Simulation summary

Y2RuO5 (C2/m)
functional: r2SCAN+rVV10
volume of the conventional unit cell: 415.0 Å³
number of formula units Z: 4
volume per atom: 12.97 Å³

HfTiSi4 (C2/m)
functional: PBE
conventional cell volume (24 atoms): 369.8 Å³

LaGa6Si (P4/mmm)
functional: optB88-vdW
volume of the unit cell: 166.6 Å³
number of formula units Z: 1
volume per atom: 20.82 Å³

CuCr2O7 (C2)
functional: r2SCAN+U
unit cell volume: 268.6 Å³
number of atoms in the cell: 20

cubic Laves phase ScNi2
functional: MS2
unit-cell volume: 319.0 Å³
number of formula units Z: 8

BaZnBi2 (I4/mmm)
functional: PBEsol
conventional cell volume (Z = 4): 491.2 Å³

Ga3AlP2As2 (Amm2)
functional: PBE
unit cell volume: 355.4 Å³
number of atoms in the cell: 16

Ni
functional: revPBE
volume of the unit cell: 44.44 Å³
number of atoms in the cell: 4

BaCo2CN (Fmmm)
functional: PBE
unit cell volume: 696.0 Å³
number of atoms in the cell: 40

Cu2TaNbO6 (R32)
functional: SevenNet-0 (machine-learned potential)
unit cell volume (hexagonal axes, 60 atoms): 683.9 Å³

PbHg2ZnTe4 (P-4m2)
functional: r2SCAN+rVV10+SOC
unit cell volume: 283.2 Å³
number of atoms in the cell: 8

HfAu2 (I4/mmm)
functional: r2SCAN+rVV10
unit cell volume (Z = 2): 108.6 Å³

NbCo6Ti5 (Cmmm)
functional: PBEsol
conventional cell volume (Z = 2): 310.4 Å³

Ta2NbWRu4 (P4mm)
functional: r2SCAN
cell volume V (Z = 1): 125.2 Å³

PdNi3 (P63/mmc)
functional: PET-OMat-S (machine-learned potential)
cell volume V: 96.19 Å³
number of atoms in the cell: 8

galena (PbS)
functional: MACE-MPA-0 (machine-learned potential)
volume of the conventional unit cell (8 atoms): 218.1 Å³

Y2InGaAl3P7 (Cm)
functional: r2SCAN
unit cell volume: 668.2 Å³
number of atoms in the cell: 28

C11b Zr2Pd
functional: EAM (force field)
unit cell volume: 126.0 Å³
number of atoms in the cell: 6

Sr2ZrTiO6 (I4/m)
functional: PBEsol
unit cell volume: 254.2 Å³
number of atoms in the cell: 20

In3Se2S2 (C2/m)
functional: r2SCAN
unit-cell volume (14 atoms): 336.0 Å³

Ca2AsCl (P3m1)
functional: PET-OMat-S (machine-learned potential)
unit-cell volume: 121.9 Å³
number of atoms in the cell: 4

Ba2S3 (I41md)
functional: HSEsol
unit cell volume: 556.2 Å³
number of formula units Z: 4
volume per atom: 27.81 Å³

Ti5MoN6 (P-3m1)
functional: r2SCAN
volume of the unit cell (Z = 1): 114.8 Å³

TbPtBi (P63mc)
functional: r2SCAN
unit cell volume (6 atoms): 144.8 Å³

K2Ti2O5 (C2/m)
functional: r2SCAN+rVV10
unit cell volume: 276.1 Å³
number of formula units Z: 2
volume per atom: 15.34 Å³

K3ZnH5 (I4/mcm)
functional: HSE06
unit cell volume (36 atoms): 634.3 Å³

ScNi2In2 (P-3m1)
functional: r2SCAN+rVV10
cell volume: 86.65 Å³
number of atoms in the cell: 5

VSiGe (P3212)
functional: PBEsol
cell volume: 119.8 Å³
number of atoms in the cell: 9

Y4SeS2 (R-3m)
functional: r2SCAN
unit cell volume (hexagonal axes): 508.4 Å³
number of formula units Z: 3
volume per atom: 24.21 Å³

Na2Cr2O7 (P-31m)
functional: PBE
unit cell volume: 195.4 Å³
number of formula units Z: 1

Ba2In5P5 (Pnma)
functional: r2SCAN+rVV10
unit cell volume: 1265 Å³
number of atoms in the cell: 48
volume per atom: 26.36 Å³

LaY2O4I (P4/mmm)
functional: BEEF-vdW
volume of the unit cell (8 atoms): 158.3 Å³